[vdW-DF] Ga2HgMnSr in P4/mmm: total magnetic moment per atom = 0.2 μ_B/atom
[r2SCAN+U+rVV10] Cl6Mo2NaO2 in C2/m: average Na Bader charge = 0.90 e, average Mo Bader charge = 2.27 e, average O Bader charge = -1.01 e, average Cl Bader charge = -0.57 e
[optPBE-vdW] Bi-IV in Cmce, +4.5% uniaxial strain along [001] (remark: doubtful): N(E) within ~0.2 eV of EF = 0.605 states/eV per atom
[r2SCAN meta-GGA] ZnB2O4 in C2/c, (010) surface, ending in Zn over 2 O: perpendicular relaxation of the outermost zinc atoms away from the slab's central plane = -0.32 angstrom
[HSE06 hybrid DFT] amorphous Na2Si2O5, Fe on Si's site, mean over sites (remark: this method missed its lab check; a learned potential made the glass; HSE06 spreads holes too much in silica; only 3 of 6 sites gave a value; often inside a band): vertical (Franck–Condon) 0 → +1 transition level above the VBM = -0.68 eV, unrelaxed charge transition level, energy below E_CBM, 0 → +1 in the 0 geometry = 5.82 eV
[r2SCAN meta-GGA] Hf2Ni2Pt in P4/mbm: ωp = 4.25 eV, rms Fermi velocity ⟨v_F²⟩^(1/2) = 3.88 ×10⁵ m/s, ρλ = 11.3 ×10⁻¹⁶ Ω m², minimum plasma energy ħω_p = 3.49 eV, plasma frequency along the direction where it is highest = 5.46 eV, ρ0λ along the best axis = 7.59 ×10⁻¹⁶ Ω m²
[PET-MAD-S 1.6 (machine-learned potential)] CuInPd4 in C2/m, (010) face, 7.6-Å-thick slab: γ_surf = 1.6 J/m2
[r2SCAN+rVV10] Br5Ge2Li in Cm, (11-2) face: γ_surf = 0.2 J/m2
[HSE06 hybrid DFT] BiRuSbO6 in P-31c, (10-10) surface, ending in half a plane of Bi2O4 over RuSb, from the bulk band edges: VBM depth below vacuum = 6.0 eV
[r2SCAN with HSE06 band edges] ordered CuGa0.5Al0.5O2 in P-3m1, V_{O} defect, defect at 2d (1/3, 2/3, 0.09), optimal synthesis conditions for its formation (remark: further charges may be stable): ΔHf (EF = E_VBM + Eg/2) = 3.29 eV
[HSE06 hybrid DFT] In2Si2Sr3 in Immm: calculated E_gap = 0.0 eV
[r2SCAN+U] Cl8Li5Mn in Cmmm: n-type DOS effective mass = 9.0 m₀, conduction band effective density of states Nc at 300 K = 6.8e+20 cm⁻³, energy difference from the first conduction band to the next with the same spin = 2.57 eV, hole mass = 28 m₀, effective hole mass for density of states calculations = 14 m₀, valence-band effective DOS at 300 K = 1.3e+21 cm⁻³
[r2SCAN meta-GGA] ilmenite-type LiTaO3 in R-3: basal-plane hole effective mass = 1.9 m₀, mh* (∥ c) = 4.5 m₀
[r2SCAN meta-GGA] Au6GaGe in P-1: hyperbolic spectral bandwidth Δ(ħω) = 0.00 eV, mean interband ε″ (800–2500 nm) = 61
[r2SCAN meta-GGA] Ba3Os2P6Rh3Ru in F222: N(E) within ~0.4 eV of EF = 0.355 states/eV per atom, mixing enthalpy with respect to I-4m2 BaRuRhP2 and I-4m2 BaOsRhP2 = -1.791 meV per atom
[r2SCAN meta-GGA] MnAl3 in I4/mmm: volume scaling exponent of the magnetic moment = 1.19, bulk modulus B = 91.8 GPa